formula & symmetry & functional & remark & result \\
\hline
SrCa2Au3 & P4/mmm & PET-MAD-S 1.6 (machine-learned potential) & - & unit-cell volume 149.2 Å³; number of atoms in the cell 6 \\
Sc$_{2}$ZrN$_{3}$ & Immm & r²SCAN & - & unit-cell volume (Z = 2) 139.0 Å³ \\
AlIrF6 & R-3 & r²SCAN & - & unit-cell volume (hexagonal axes, Z = 3) 271.2 Å³ \\
Cu2TiAl & Fm-3m & r²SCAN & - & unit-cell volume 213.9 Å³; number of atoms in the cell 16 \\
TiCoAl$_{2}$ & P4/mmm & r²SCAN & - & unit-cell volume 54.39 Å³; number of atoms in the cell 4 \\
Al$_{2}$NP & P3m1 & PET-OMat-S (machine-learned potential) & - & unit-cell volume 60.98 Å³; number of formula units Z 1; volume per atom 15.25 Å³ \\
CaCo2SiSn & I4mm & BEEF-vdW & - & unit-cell volume (Z = 2) 177.0 Å³ \\
CoRh$_{2}$TiO$_{6}$ & R3 & r2SCAN+U & - & unit-cell volume (hexagonal axes) 313.2 Å³; number of atoms in the cell 30 \\
B$_{13}$P$_{2}$ & R-3m & DFT-LDA & - & unit-cell volume (hexagonal axes) 390.5 Å³; number of atoms in the cell 45; volume per atom 8.677 Å³ \\
Cu$_{15}$Al$_{4}$Ge & P4/mmm & r²SCAN & - & unit-cell volume (Z = 1) 242.6 Å³ \\
VW & Pm-3m & MACE-MPA-0 (machine-learned potential) & - & unit-cell volume (2 atoms) 29.40 Å³; volume per atom 14.70 Å³ \\
BaSr$_{2}$V$_{2}$O$_{8}$ & R3m & HSE & - & unit-cell volume (hexagonal axes, Z = 3) 579.7 Å³ \\
BaPdBiSb & Cmcm & GGA-PBEsol & - & unit-cell volume (Z = 4) 458.4 Å³ \\
HfGeSiO6 & P2 & GGA-PBE & - & unit-cell volume 166.1 Å³; number of formula units Z 1; volume per atom 18.45 Å³ \\
BaSe$_{3}$ & C2/m & PET-OMat-S (machine-learned potential) & - & unit-cell volume (Z = 2) 242.6 Å³ \\
Sr$_{2}$PtIn$_{3}$Ga$_{4}$ & P-4m2 & GGA-PBEsol & - & unit-cell volume (Z = 1) 228.0 Å³; volume per atom 22.80 Å³ \\
sodium actinium ruthenium hydride (NaAcRuH₆) & No. 156 & r²SCAN & - & unit-cell volume (Z = 1) 100.8 Å³; volume per atom 11.20 Å³ \\
In$_{3}$AlGa$_{2}$P$_{6}$ & Cm & r2SCAN+rVV10 & - & unit-cell volume (24 atoms) 545.3 Å³ \\
cubic antiperovskite Ca$_{3}$NSb & - & DFT-LDA & - & unit-cell volume (Z = 1) 107.3 Å³ \\
VCoP & Pnma & r²SCAN & - & unit-cell volume (12 atoms) 136.6 Å³ \\
Ti$_{4}$Ni$_{5}$Zn & P4/mmm & r²SCAN & - & unit-cell volume (Z = 1) 130.0 Å³; volume per atom 13.00 Å³ \\
Ca$_{2}$VO$_{4}$ & I4/mmm & r2SCAN+U & - & unit-cell volume (14 atoms) 168.8 Å³ \\
ordered MoAs$_{0.5}$P$_{0.5}$ & Pmn2$_{1}$ & AM05 & - & unit-cell volume 119.1 Å³; number of atoms in the cell 8 \\
Ga3Al2N3As2 & R3m & MACE-MPA-0 (machine-learned potential) & - & unit-cell volume (hexagonal axes) 461.6 Å³; number of formula units Z 3; volume per atom 15.39 Å³ \\
In$_{3}$Al$_{2}$P$_{5}$ & Cm & r²SCAN & - & unit-cell volume 470.3 Å³; number of formula units Z 2 \\
ZnPb$_{2}$I$_{6}$ & C2/m & DFT-LDA & - & unit-cell volume (Z = 2) 667.0 Å³ \\
half-Heusler HfPtSn & - & GGA-PBE & - & unit-cell volume 260.5 Å³; number of atoms in the cell 12 \\
Si$_{2}$OI$_{6}$ & R-3 & r²SCAN & - & unit-cell volume (hexagonal axes) 1299 Å³; number of atoms in the cell 27 \\
Y$_{3}$Ga$_{2}$PbGe & Cm & HSE & - & unit-cell volume 333.3 Å³; number of formula units Z 2 \\
Ba2SrTi3O9 & Pmm2 & rigid-ion Morse (force field) & doubtful & unit-cell volume (Z = 1) 188.6 Å³ \\
Bi$_{3}$TeI$_{7}$ & P3m1 & HSE06+D3 & - & unit-cell volume 427.8 Å³; number of formula units Z 1 \\
PtS$_{2}$ & P-3m1 & GFN1-xTB (tight binding) & - & unit-cell volume 48.35 Å³; number of atoms in the cell 3 \\